Calculated properties

With GGA-PBEsol, we obtain for TaV$_2$C in Cmcm a smallest principal value of the phonon-limited resistivity tensor at 300 K with spin-orbit coupling (SOC) of 14.44 μΩ-cm, a ratio of the largest to the smallest principal resistivity with spin-orbit coupling (SOC) of 1.10, a phonon contribution to the resistivity at 77 K (Ziman formula, spin-orbit effects included) of 1.29 μΩ-cm, a temperature coefficient of resistivity (TCR) due to electron-phonon scattering at 300 K, including spin-orbit interaction of 0.426 % per K, a τ$_{Drude}$ (300 K, SOC) of 21.8 fs and a PBEsol plasma energy including spin-orbit coupling of 3.85 eV.